B2 NiGa | r2SCAN | plasma frequency ω_p 7.4 eV | square root of the mean-square Fermi velocity 0.79 ×10⁶ m/s | DOS at E_F summed over both spin channels 0.40 per eV per atom | electron-phonon coupling strength 0.48 | transport e-ph coupling strength (λ_tr) 0.57 | phonon energy ħω where cumulative λ_tr(ω) reaches λ_tr/2 12 meV